First-principles data

With DFT (PBE), we obtain for SnTa2Se4 (R3m) a formation energy of -0.7 eV per atom.

Calculations on MgPtGe (F-43m) with DFT (PBE) yield a formation energy of -0.6 eV per atom.

Calculations on TaNb4Sb2Te2 (C2/m) with r2SCAN+rVV10 yield a formation energy of -0.4 eV per atom.

Calculations on Sr3FeAlO7 (I4mm) with r2SCAN meta-GGA yield a formation energy of -2.7 eV per atom.

With r2SCAN meta-GGA, we obtain for YF3 (Cmcm) a formation energy of -4.4 eV per atom. When YF3 (Pnma) is measured, the formation enthalpy is -1718.8 kJ/mol (298 K).

Calculations on Zr4I5Br3 (Pm) with HSEsol yield a formation energy of -1.2 eV per atom.

With r2SCAN meta-GGA, we obtain for BaYPt2 (Pmmn) a formation energy of -1.1 eV per atom.

Calculations on Cu3TiO4 (C2/m) with r2SCAN meta-GGA yield a formation energy of -1.6 eV per atom.

Calculations on ordered InP0.5Sb0.5 (R-3m) with SCAN (remark: doubtful: it includes the strain energy of another functional's geometry) yield a formation energy of 0.0 eV per atom.

Calculations on TiOCl2 (titanium dichloride oxide) (Imm2) with r2SCAN+rVV10 yield a formation energy of -2.4 eV per atom.

Calculations on SnF4 (I41/a) with r2SCAN+rVV10 yield a formation energy of -2.7 eV per atom. In the lab, SnF4 (I4/mmm) shows a formation enthalpy of -1188 kJ/mol (298.15 K).

Calculations on ScMn6Ga2Ge4 (P6/mmm) with DFT (PBE) yield a formation energy of -0.2 eV per atom.

Calculations on W2IrB7 (P-6m2) with r2SCAN meta-GGA yield a formation energy of -0.3 eV per atom.

With r2SCAN meta-GGA, we obtain for L12 Ni3Sn (Pm-3m) a formation energy of -0.1 eV per atom. When Ni3Sn (P63/mmc) is measured, the formation enthalpy is -97.3 kJ/mol, or -0.252 eV/atom (298 K).

Calculations on LaOs2Si2 (I4/mmm) (no spin) with r2SCAN meta-GGA yield a formation energy of -0.8 eV per atom.

With r2SCAN meta-GGA, we obtain for YAgTe2 (P-42_1m) a formation energy of -1.1 eV per atom.

With DFT (PBE), we obtain for perovskite GdTiO3 a formation energy of -3.2 eV per atom.

With r2SCAN meta-GGA, we obtain for InTaO3 (R3) a formation energy of -2.4 eV per atom.

Calculations on Tl2SnCl4F2 (C2/m) with r2SCAN+rVV10 yield a formation energy of -1.7 eV per atom.

With r2SCAN+D4, we obtain for BC2N (Pmm2) a formation energy of -0.2 eV per atom.

With r2SCAN meta-GGA, we obtain for SmPd2P2 (I4/mmm) a formation energy of -1.1 eV per atom.

With r2SCAN+rVV10, we obtain for Rb2SiH6 (Fm-3m) a formation energy of -0.3 eV per atom.

With r2SCAN meta-GGA, we obtain for BaAg2Te2 (Pnma) a formation energy of -0.9 eV per atom.

With r2SCAN meta-GGA, we obtain for Sc2Au (Pnma) a formation energy of -0.7 eV per atom.

Calculations on NaCaCu2O4 (Amm2) with r2SCAN+rVV10 yield a formation energy of -1.6 eV per atom.

Calculations on SnCl2F2 (tin(IV) dichloride difluoride) (I4/mmm) with r2SCAN+rVV10 yield a formation energy of -2.0 eV per atom.

With DFT (PBEsol), we obtain for AlBP2 (P-4m2) a formation energy of -0.2 eV per atom.

Calculations on Na2CO3 (disodium carbonate) (P6_3/mcm) with DFT (PBE) yield a formation energy of -1.7 eV per atom. In experiments on Na2CO3 (C2/m), the formation enthalpy is -1131 kJ/mol (298 K).

With r2SCAN+D4, we obtain for In4SbAs3 (P-43m) a formation energy of -0.3 eV per atom.

With r2SCAN meta-GGA, we obtain for Rb2HgZnF6 (Fm-3m) a formation energy of -2.5 eV per atom.

Calculations on GdAu (Immm) with r2SCAN meta-GGA yield a formation energy of -0.8 eV per atom.

Calculations on Cs3Sn3SiCl13 (P-3) with HSEsol yield a formation energy of -1.4 eV per atom.